Compound; Symmetry; System; Method; Remark; Result
monoclinic HfO2; -; O-site S complexed with O-site S; HSE06; "S_O–S_O(+6) may not be converged; the host may rearrange around S_O–S_O(+6); a level of S_O–S_O may be missing"; total magnetization for charge state q = +6 0 μ_B
wurtzite GaN; P63mc; N-site As complexed with a Ga-site vacancy; HSE06; "As_N–v_Ga(0) can rearrange into a lower defect; As_N–v_Ga can rearrange into a lower defect"; total magnetization for charge state q = 0 1 μ_B
wurtzite ZnO; P63mc; O-site F complexed with O-site N; HSE06; "F_O–N_O(+5) has rearranged away from the named sites; F_O–N_O(+5) may not be converged"; total magnetization for charge state q = +5 1 μ_B
hexagonal La2O3; -; La-site Sr complexed with a La-site vacancy; HSE06; -; total magnetization for charge state q = -4 0 μ_B
HfZrO4; Pc; Hf-site Sr complexed with an O-site vacancy, ordered alloy structure; HSE06; -; "total magnetization for charge state q = 0 0 μ_B; total magnetization for charge state q = -1 1 μ_B; total magnetization for charge state q = -2 0 μ_B; total magnetization for charge state q = -4 0 μ_B"